DFT results

## lead fluoride sulfate (space group C2/c, no. 15)
r2SCAN results
EFG Vzz (Pb): 4.32 ×10²¹ V/m²
asymmetry parameter of the electric field gradient at Pb: 0.61
EFG Vzz (S): 1.12 ×10²¹ V/m²
asymmetry parameter of the electric field gradient at S: 0.82
S quadrupolar coupling constant CQ (absolute value): 1.87 MHz
highest-frequency S NQR line: 1.04 MHz